Compound & Symmetry & Theory & Result \\
\hline
Zr4Ti4Si3Ge & I4mm & DFT-PBEsol & unit cell volume 414.6 Å³; number of formula units Z 2 \\
HfCo$_{2}$P$_{2}$ & P$\bar{3}$m1, #164 & PET-OMat-S (machine-learned potential) & volume of the conventional unit cell 69.48 Å³; number of formula units Z 1 \\
W$_{2}$Mo$_{2}$S$_{2}$Te$_{5}$Se & Cm, #8 & HSE06+D3 & volume of the conventional unit cell (24 atoms) 552.9 Å³; volume per atom 23.04 Å³ \\
RbAuO2 & Cmcm & DFT-r2SCAN & unit-cell volume 346.6 Å³; number of atoms in the cell 16 \\
KHgTl & Pnma & DFT-r2SCAN & volume of the conventional unit cell (Z = 4) 395.4 Å³; volume per atom 32.95 Å³ \\
Sr$_{2}$Ni$_{2}$Ru$_{2}$SiGe$_{3}$ & C2, #5 & DFT-PBEsol & cell volume V 353.9 Å³; number of atoms in the cell 20 \\
Ba$_{2}$SbTaO$_{6}$ & P4/mmm, #123 & DFT-PBE & unit cell volume 154.9 Å³; number of formula units Z 1 \\
grumiplucite (HgBi$_{2}$S$_{4}$) & - & DFT-PBEsol & unit cell volume 694.5 Å³; number of formula units Z 4 \\